Simulation summary

Q: What does PET-OMAD-S (machine-learned potential) give for VWNbRu (No. 216)?
A: The volume is 14.8 Å³ per atom.

Task: estimate the r²SCAN result for TaMn2In (No. 123) (spins ferromagnetic) (remark: doubtful).
Answer: volume 16.8 Å³ per atom

Q: What does GGA-PBEsol give for ordered Mg0.25Cd0.75Se (No. 12) (+2% uniaxial strain along [100])?
A: The volume is 22.1 Å³ per atom.

Task: estimate the r²SCAN result for Ti3TaC2 (R-3m).
Answer: volume 13.4 Å³ per atom

Q: What does r²SCAN give for Ti3ZnN (Pm-3m)?
A: The volume is 13.6 Å³ per atom.

Q: What does r²SCAN give for CaTcSiO5 (No. 15)?
A: The volume is 11.9 Å³ per atom.

Q: What does r²SCAN give for Ca2IrZn3 (No. 194)?
A: The volume is 18.5 Å³ per atom.

Task: estimate the PET-OMat-S (machine-learned potential) result for Sn2Ge2STe3 (No. 160) (+3% biaxial strain in the (0001) plane).
Answer: volume 29.5 Å³ per atom

Task: estimate the r²SCAN result for Ba4Ag3Ga (No. 25).
Answer: volume 36.2 Å³ per atom

Q: What does r²SCAN+rVV10 give for C12H20CuN10O6 (No. 2)?
A: The volume is 8.7 Å³ per atom.

Q: What does r²SCAN+rVV10 give for Ba4SnSiS8 (No. 26)?
A: The volume is 27.5 Å³ per atom.

Task: estimate the r²SCAN result for Y2HfRh5Ga2 (No. 127).
Answer: volume 17.1 Å³ per atom

Task: estimate the LDA result for MnGaGe (P4/nmm).
Answer: volume 14.1 Å³ per atom

Task: estimate the r²SCAN+rVV10 result for YAuS2 (R-3m).
Answer: volume 26.3 Å³ per atom

Q: What does PET-MAD-S 1.6+D3(BJ) (machine-learned potential) give for C4N4O4Sn (No. 14)?
A: The volume is 14.2 Å³ per atom.

Task: estimate the HSE result for ordered InP0.5Sb0.5 (No. 8).
Answer: volume 30.0 Å³ per atom

Task: estimate the r²SCAN result for In2CoNiSb2 (R3m).
Answer: volume 19.7 Å³ per atom

Task: estimate the EAM (force field) result for Cu7Ag (No. 187) (+1.5% biaxial strain in the (10-10) plane).
Answer: volume 12.8 Å³ per atom

Task: estimate the r²SCAN result for K2(AsF6)F2 (No. 12).
Answer: volume 17.0 Å³ per atom

Q: What does LDA give for ZrTiN2H2 (P4mm)?
A: The volume is 10.0 Å³ per atom.

Task: estimate the MS-PBEl result for ordered Zr0.5Ti1.5N (No. 74).
Answer: volume 13.4 Å³ per atom

Q: What does EAM (force field) give for ZrPt7 (No. 225) (-1.5% uniaxial strain along [111])?
A: The volume is 16.1 Å³ per atom.

Q: What does LDA give for InAlPAs (No. 25)?
A: The volume is 23.5 Å³ per atom.

Q: What does PET-OMat-S (machine-learned potential) give for Ti6PdIn (No. 200) (at 1.5 GPa)?
A: The volume is 16.9 Å³ per atom.